Crystal, Symmetry, Theory, Inversion energy by G0W0 (negative if inverted) [eV], Margin of the class by G0W0 [eV]
Sb₂Te₂S, R3̄m, G0W0 from HSE06 with spin-orbit coupling, 0.08, 0.08
monoclinic GaTe, -, G0W0 from HSE06 with spin-orbit coupling, 2.03, 2.03